Simulation summary

Q: What does r2SCAN give for barium silver copper fluoride (BaAg2CuF6) (P2_1/c)?
A: The bulk modulus B is 58 GPa.

Q: What does r2SCAN give for zirconium titanium nitride (ZrTi3N4) (Cmmm)?
A: The bulk modulus B is 282 GPa.

Task: estimate the r2SCAN result for strontium zirconium palladium arsenide (Sr2ZrPd3As4) (P-4m2).
Answer: bulk modulus B 86 GPa

Experimentally, FeTiO3 (ilmenite, R-3) has a bulk modulus of 170 GPa (298 K).
Q: What does r2SCAN+U give for perovskite iron titanium trioxide?
A: The bulk modulus B is 216 GPa.

Q: What does r2SCAN give for TiFeCoSi (F-43m)?
A: The bulk modulus B is 210 GPa.

Task: estimate the r2SCAN result for ScPd2ZnAl2 intermetallic (P-3m1).
Answer: bulk modulus B 118 GPa

Task: estimate the r2SCAN result for NbPdAu (Pnma).
Answer: bulk modulus B 205 GPa

Q: What does r2SCAN give for Sc5NiRu4 intermetallic (P4/mmm)?
A: The bulk modulus B is 143 GPa.

Task: estimate the r2SCAN result for sodium gallium chromium oxide (NaGaCr2O8) (C2/m).
Answer: bulk modulus B 45 GPa

Task: estimate the r2SCAN+U+rVV10 result for cobalt aluminum oxide (CoAl3O6) (R3).
Answer: bulk modulus B 263 GPa

Task: estimate the r2SCAN result for samarium oxide fluoride (Pnma).
Answer: bulk modulus B 137 GPa

Q: What does r2SCAN+rVV10 give for barium silver antimonide (BaAgSb) (P-6m2)?
A: The bulk modulus B is 46 GPa.

Task: estimate the PET-OMAD-S (machine-learned potential) result for YSi2TaO8 (I-4m2).
Answer: bulk modulus B 211 GPa

Task: estimate the r2SCAN result for Sc3InAl2 intermetallic (P4/mmm).
Answer: bulk modulus B 78 GPa

Q: What does HSEsol give for ZrAuAl intermetallic (P6_3/mmc)?
A: The bulk modulus B is 145 GPa.

Task: estimate the r2SCAN+U result for rubidium tetrafluoridobromate(III) (I4/mcm).
Answer: bulk modulus B 21 GPa